First-principles data

Task: estimate the r2SCAN+rVV10 result for ZnSnSbAs in R3m, #160.
Answer: formation energy per atom -0.13 eV per atom

Task: estimate the r2SCAN+rVV10 result for SnGeTe2(10-14) surface in R-3m, #166 (terminated by SnGeTe2 over SnGeTe2).
Answer: surface energy γ 0.34 J m⁻²

Task: estimate the DFT-r2SCAN result for MgCu2Ga4 in C2/m, #12.
Answer: imaginary part of the interband dielectric function at 3 eV 13 and imaginary part of the interband dielectric function at 5 eV 5.0

Q: What does DFT-HSE06 give for Rb2MnSnS4 in I-42m?
A: The hole effective mass (harmonic mean over directions) is 1.332 m_e and the maximum atom-resolved spin moment is 4.524 μB.

Task: estimate the DFT-PBEsol result for Fr2AgAsCl6 in Fm-3m, #225.
Answer: average electron effective mass 0.33 m_e

Task: estimate the optB86b-vdW result for a neutral Co vacancy (site 3 of 3) in Y2FeCo3Si4 in P-4m2, #115 (40 atoms/cell).
Answer: DOS within ~0.4 eV of E_F 0.604 states/eV per atom

Task: estimate the DFT-r2SCAN result for Be3Zn3P4(111) surface in P-43m, #215.
Answer: surface energy γ 0.03 J m⁻²

Q: What does DFT-r2SCAN give for Ba4Ag2In in R-3m, #166?
A: The maximum ρλ over the transport axes is 33.7 ×10⁻¹⁶ Ω m² and the spin polarization of the current is -18 %.